CuCrO2 (space group Cmcm), at 4.5 GPa by TASK -> net moment 0.00 μB per atom
AcScPuO₆ (space group #163) by r2SCAN+U -> net moment 0.22 μB per atom
La₇Sc₈ThO₂₄ (space group #6) by DFT-HSE06 -> net moment 0.00 μB per atom
CaMnRuGe2 (space group I-4m2), spins parallel by DFT-PBEsol -> net moment 0.51 μB per atom
Cs₄Ca₃InCl₁₂ (space group #229) by r2SCAN+rVV10 -> net moment 0.00 μB per atom
Ni₃Ir₁₃ (space group #38) by DFT-r2SCAN -> net moment 0.00 μB per atom
Ag3Zn8GaAl4Te16 (space group P-4m2) by HSEsol -> net moment 0.00 μB per atom
Mn₅Ir (space group #12) by DFT-r2SCAN -> net moment 0.00 μB per atom
Rb₃AmF₈ (space group #139) by DFT-r2SCAN -> net moment 0.33 μB per atom
HfTaFe₄ (space group #164) by DFT (LDA) -> net moment 0.80 μB per atom
211 MAX phase vanadium aluminum carbide by DFT-r2SCAN -> net moment 0.00 μB per atom
cation-ordered wurtzite Zn₃WN₄ by DFT-r2SCAN -> net moment 0.00 μB per atom
Sc₂AuAl₃ (space group #25) by r2SCAN+rVV10 -> net moment 0.00 μB per atom
Sc₃IrS₆ (space group #43) by r2SCAN+rVV10 -> net moment 0.00 μB per atom
BaCaNi (space group #12) by r2SCAN+rVV10 -> net moment 0.04 μB per atom
melilite-type Sr₂MnGe₂OS₆, spins alternating (100) planes by HISS -> net moment 0.00 μB per atom
YNb₂O₅N (space group #1) by DFT-r2SCAN -> net moment 0.00 μB per atom
CrCoPt₆ (space group #99) by r2SCAN+rVV10 -> net moment 0.00 μB per atom
Zr₆Pb₂C₃Bi₄ (space group #12) by SCAN -> net moment 0.00 μB per atom
BiFe2SbO6 (space group Cmc21) by r2SCAN+U -> net moment 0.00 μB per atom
Cr₂O₃(PO₄) (space group #4) by r2SCAN+U -> net moment 0.30 μB per atom
Ac₂NpO₅ (space group #15) by r2SCAN+U -> net moment 0.38 μB per atom
Tb₅SiSe₅ (space group #12) by r2SCAN+rVV10 (remark: 4f moments left out) -> net moment 0.00 μB per atom
gamma titanium aluminide by HSE06+D3 (remark: in its own antiferromagnetic order) -> net moment 0.00 μB per atom